{"formula": "Sc6C2O2N", "sg": "C2/m", "xc": "r²SCAN", "volume [Å³/atom]": 13.0}